HSE06 predicts that tetragonal LiBSe₂ (space group I4̄2d, #122) has a calculated band gap of 2.83 eV.